Hf2VSe4Te2 (space group C2/m) by r2SCAN+D3(BJ) -> density of states within about 0.2 eV of the Fermi level 0.658 states/eV per atom